DFT results

Task: estimate the r2SCAN+SOC result for Ag3VO4 (I-42m).
Answer: unit-cell volume 242.5 Å³ and number of formula units Z 2

Q: What does DFT (PBE) give for omeiite (As₂Os)?
A: The unit-cell volume (Z = 2) is 104.3 Å³.